Crystal	Space group	System	Functional	Remark	Result
olivine-type Mg2SiS4	Pnma	Mg on Si's site	r2SCAN with HSE06 band edges	further charges may be stable	unpaired electrons (charge +3) 1; unpaired electrons (charge +2) 0.00; unpaired electrons (charge -1) 1; unpaired electrons (charge -2) 0.00
P2S6Sr2	P21/c	substitutional bromine on the sulfur site, Wyckoff position 4e at (0.36, 0.5, 0.26)	r2SCAN with HSE06 band edges	-	unpaired electrons (charge +1) 0.00; unpaired electrons (charge 0) 1; unpaired electrons (charge -1) 0.00
AsIn2P	I-42d	substitutional nickel on the indium site	r2SCAN+rVV10 with HSE06 band edges	-	unpaired electrons (charge 0) 3; unpaired electrons (charge -1) 2
alpha-zinc(II) sulfate	-	substitutional nitrogen on the oxygen site, Wyckoff position 4c at (0.35, 0.25, 0.45)	r2SCAN with HSE06 band edges	By its imaginary polar vibration the perfect crystal would distort at 0 K, and these numbers are for the undistorted form	unpaired electrons (charge +1) 2; unpaired electrons (charge 0) 1; unpaired electrons (charge -1) 0.00
trirhenium nonaiodide	P21/m	substitutional selenium on the iodine site, Wyckoff position 2e at (0.46, 0.25, 0.56)	r2SCAN+rVV10 with HSE06 band edges	-	unpaired electrons (charge 0) 1; unpaired electrons (charge -1) 0.00
delta-germanium disulphide	I41/acd	sulfur vacancy, 16d site (0, 0.25, 0.01)	r2SCAN+rVV10 with HSE06 band edges	further charges may be stable	unpaired electrons (charge +2) 0.00; unpaired electrons (charge 0) 0.00; unpaired electrons (charge -1) 1; unpaired electrons (charge -2) 0.00
Ga3AlN4	Cm	interstitial N	r2SCAN with HSE06 band edges	-	unpaired electrons (charge +2) 1; unpaired electrons (charge +1) 2; unpaired electrons (charge 0) 1; unpaired electrons (charge -1) 0.00
β-carborundum	-	interstitial manganese	r2SCAN with HSE06 band edges	further charges may be stable	unpaired electrons (charge +2) 5; unpaired electrons (charge +1) 0.00
zinc blende cadmium monosulfide	F-43m	interstitial titanium	r2SCAN with HSE06 band edges	further charges may be stable	unpaired electrons (charge +4) 0.00; unpaired electrons (charge +3) 1; unpaired electrons (charge +2) 2
aluminum orthotantalate	Pbcn	tantalum on the aluminum site	r2SCAN with HSE06 band edges	further charges may be stable	unpaired electrons (charge +2) 0.00; unpaired electrons (charge +1) 1; unpaired electrons (charge 0) 0.00; unpaired electrons (charge -2) 0.00
HfO9Si3Sr	P-6c2	substitutional niobium on the hafnium site	r2SCAN with HSE06 band edges	-	unpaired electrons (charge +1) 0.00; unpaired electrons (charge 0) 1; unpaired electrons (charge -1) 2
P4Sr3	Fdd2	phosphorus vacancy, 16b (0.09, 0.17, 0.99)	r2SCAN+rVV10 with HSE06 band edges	further charges may be stable	unpaired electrons (charge +1) 0.00; unpaired electrons (charge 0) 1
F5LiTi	C2/c	substitutional oxygen on the fluorine site, Wyckoff position 4e at (0, 0.93, 0.25)	r2SCAN with HSE06 band edges	further charges may be stable	unpaired electrons (charge +2) 1; unpaired electrons (charge +1) 0.00; unpaired electrons (charge 0) 1; unpaired electrons (charge -1) 0.00
AlInN2	Pna21	nitrogen vacancy, site at 0.1 0.15 0.41, multiplicity 4, Wyckoff letter a	r2SCAN with HSE06 band edges	-	unpaired electrons (charge +3) 0.00; unpaired electrons (charge +2) 1; unpaired electrons (charge +1) 0.00
BaHfN2	P4/nmm	nitrogen vacancy, Wyckoff position 2c at (0.25, 0.25, 0.68)	r2SCAN with HSE06 band edges	further charges may be stable	unpaired electrons (charge +2) 1; unpaired electrons (charge +1) 0.00
As4CdIn4Se	R3m	substitutional chromium on the indium site, site at 0 0 0.4, multiplicity 3, Wyckoff letter a	r2SCAN+rVV10 with HSE06 band edges	-	unpaired electrons (charge +1) 2; unpaired electrons (charge 0) 3
CsSe3Sn	P-1	substitutional nitrogen on the selenium site, Wyck. 2i, x/a = 0.19, y/b = 0.62, z/c = 0.61	r2SCAN+rVV10 with HSE06 band edges	-	unpaired electrons (charge +2) 1; unpaired electrons (charge +1) 0.00; unpaired electrons (charge 0) 1; unpaired electrons (charge -1) 0.00
Hf2RhIrAs2	Pm	Hf vacancy, site 1a at 0 0 0	r2SCAN with HSE06 band edges	-	unpaired electrons (charge +1) 1
Be2N3P	Cmc21	interstitial copper	r2SCAN with HSE06 band edges	-	unpaired electrons (charge +3) 2; unpaired electrons (charge +2) 1; unpaired electrons (charge +1) 0.00; unpaired electrons (charge 0) 1; unpaired electrons (charge -1) 0.00
CuAu-ordered AlAs2Ga	-	arsenic on the aluminum site	r2SCAN with HSE06 band edges	-	unpaired electrons (charge +2) 0.00; unpaired electrons (charge +1) 1; unpaired electrons (charge 0) 0.00
spinel tritin tetranitride	-	substitutional iron on the tin site, 16d site (0.5, 0.5, 0.5)	r2SCAN with HSE06 band edges	further charges may be stable	unpaired electrons (charge +1) 3; unpaired electrons (charge 0) 2
SiSe2	I4/mcm	P on Si's site	r2SCAN+rVV10 with HSE06 band edges	-	unpaired electrons (charge +1) 0.00; unpaired electrons (charge 0) 1; unpaired electrons (charge -1) 0.00
Sr5CaAl2O8F2	Fmm2	Al vacancy	r2SCAN with HSE06 band edges	-	unpaired electrons (charge -3) 0.00
Ba3N2Sb2Sr3	P63/mmc	nitrogen vacancy	r2SCAN+rVV10 with HSE06 band edges	further charges may be stable	unpaired electrons (charge +3) 0.00; unpaired electrons (charge +2) 1; unpaired electrons (charge +1) 0.00